{"compound": "monoclinic In2Ga3AlAs6", "space_group": "Cm", "method": "GGA-PBEsol", "unit cell volume (24 atoms) [Å³]": 586.6}
{"compound": "cubic W3Ni", "space_group": "Pm-3m", "method": "EAM (force field)", "volume of the unit cell [Å³]": 63.40, "number of formula units Z": 1}